DFT results

DFT-r2SCAN run on B6HfTa2(30-32) slab (P6/mmm, No. 191) finished: work function = 4.06 eV
DFT-r2SCAN run on MgNi14Ir (Amm2) finished: Ni 3d electron count per atom (filled states) = 8.8, centroid of the occupied Ni 3d PDOS (EF = 0) = -2.23 eV, Ir 5d electron count per atom (filled states) = 8.2, centroid of the occupied Ir 5d PDOS (EF = 0) = -3.48 eV
DFT-r2SCAN run on Ge2NiPd (Pmc21, No. 26) finished: plasma energy ħω_p = 4.86 eV, Fermi-surface rms average of vF = 7.00 ×10⁵ m/s, λ × ρ0 = 15.2 ×10⁻¹⁶ Ω m², lowest free-carrier plasma energy = 4.18 eV, ħω_p (max) = 5.20 eV, product of bulk resistivity and mean free path (ρ0λ) along the optimal axis = 12.6 ×10⁻¹⁶ Ω m²
DFT-r2SCAN run on MoFe3Al6Si2 (C222), no spin finished: rigidity modulus = 108 GPa, tensile modulus = 270 GPa
DFT-HSE06 run on BGa2N2P (Imm2, No. 44) finished: calculated band gap Eg = 2.12 eV
r2SCAN+rVV10 with HSE06 band edges run on Cd4STe3 (Pmm2, No. 25), indium atom occupying a cadmium lattice site, site 1a at 0 0 0, in the growth that favours it most finished: formation energy with the Fermi level at midgap = -0.18 eV
PET-OMAD-S (machine-learned potential) run on Ca2Cl5Rb (Immm, No. 71), +1.2% shear strain between [010] and [100] (remark: without LO-TO splitting) finished: highest Γ-point phonon frequency = 252 cm^-1
DFT-r2SCAN run on Bi2MgPt2Zr (I-42d, No. 122) finished: phonon band centre = 131 cm^-1, Debye temperature ΘD based on the mean phonon frequency ⟨ω⟩ = 251 K, width of the widest forbidden frequency range between phonon bands = 32 cm^-1, zero-point energy correction = 24.4 meV per atom, heat capacity per unit mass at constant volume and 298 K = 0.156 J/g·K